Simulation summary

r2SCAN predicts that Ag<sub>7</sub>Au<sub>2</sub> (P-31m) has an average atomic basin volume of silver from Bader analysis of 16.8 Å^3 and an average atomic basin volume of gold from Bader analysis of 19.3 Å^3.

r2SCAN+U shifted to the HSE06 gap predicts that LiMn(CO<sub>3</sub>)<sub>2</sub> (P-1) has a static index of refraction (electronic only) of 1.87, an ε<sub>inf</sub> of 3.49, a refractive index at 589 nm of 1.93, an optical anisotropy Δn in the long-wavelength limit of 0.417, a Δn at 589 nm of 0.489 and a constringence of 15.

r2SCAN and r2SCAN+rVV10 gives Cd<sub>4</sub>BeSe<sub>5</sub> (I-4) (remark: signs depend on the cell's orientation) a r<sub>41</sub> of -2.41 pm/V, a r<sub>63</sub> of -2.28 pm/V, a r<sub>51</sub> of -1.88 pm/V and a r<sub>13</sub> of -1.86 pm/V.

r2SCAN+rVV10 shifted to the HSE06 gap predicts that Ge<sub>3</sub>Te<sub>2</sub>Se (C2/m) has an index of refraction at 589 nm along a principal axis tilted 33° from a of 4.10, a refractive index n<sub>b</sub> at 589 nm of 4.39 and a refractive index at 589 nm at 53° to the c axis of 4.48.

r2SCAN+rVV10 with HSE06 band edges predicts that Cu-site Mg in Cu<sub>2</sub>CdGeTe<sub>2</sub>Se<sub>2</sub> (Fmm2) (growth conditions giving the lowest defect formation energy) has a formation energy at the VBM for charge state +1 of 0.48 eV and a formation energy at the VBM for charge state 0 of 1.07 eV.

r2SCAN+U gives ZnMn<sub>4</sub>F<sub>10</sub> (R-3m) (remark: has imaginary modes; without LO-TO splitting) a maximum zone-center phonon frequency (no LO-TO splitting) of 428 cm^-1.

r2SCAN gives Fr<sub>2</sub>Ga<sub>2</sub>As<sub>2</sub>O<sub>7</sub> (Imm2) a volume of 20.1 Å^3/atom.

r2SCAN gives KZn4Sb3O12 (R3) an ε<sub>inf</sub> of 3.74, a lattice contribution to the permittivity ε<sub>latt</sub> of 5.93, a refractive index of 1.93, a birefringence of 0.016, an electronic zero-frequency reflectivity R(0) of 0.101 and an optical polarizability of 28.5 Å³ per formula unit.

HSE06+BSE predicts that Hf<sub>2</sub>TiSiO<sub>8</sub> (P2/m) (pressure: 9 GPa) has an E<sub>b</sub> (lowest direct exciton) of 0.539 eV and a n(589 nm) with excitonic effects of 2.198.

r2SCAN+rVV10 gives BaCaZnSb<sub>2</sub> (Cmc2<sub>1</sub>) a Sb 5p electron count per atom (filled states) of 4.8 and a VBM-referenced center of mass of the occupied Sb 5p partial DOS of -1.99 eV.

HISS gives GeSnC (Imma) a theoretical E<sub>gap</sub> of 0.00 eV.

r2SCAN+D4 predicts that Sb<sub>2</sub>TeSe<sub>5</sub> (Cmcm) has a theoretical density of 4.94 g/cm³, a ΔE vs. competing phases of 120 meV per atom and a density of states at the Fermi energy of 0.12 per eV per atom.